According to r²SCAN+rVV10, ZnAl2Te4 (P21/m) has a volume of 31.1 Å³ per atom.